DFT results

Task: estimate the a learned potential, harmonic, on a structure that the potential relaxed and DFT didn't result for LaIr₅Ge₃ (Pnma, orthorhombic) (element: Ge).
Answer: ω_upper/ω_lower of the lowest phonon gap (MLIP, 1 if none) 1.1, EZP (ML potential) 28.2 meV atom⁻¹, vibrational contribution to the entropy at T = 298 K (ML potential) 328.5 J/(mol K), Ge-projected average phonon frequency ⟨ω⟩ (ML potential) 214 cm⁻¹ and 1D u_rms (Ge, 298 K, ML potential) 0.071 angstrom

Task: estimate the PET-MAD, harmonic (on a structure that the potential relaxed and DFT didn't) result for LaAcAg₂As₄ (Cm, monoclinic).
Answer: ω_upper/ω_lower of the lowest phonon gap (MLIP, 1 if none) 1, EZP (ML potential) 20.3 meV atom⁻¹, vibrational contribution to the entropy at T = 298 K (ML potential) 344.0 J/(mol K) and MLIP harmonic CV(298 K) 194.4 J/(mol K)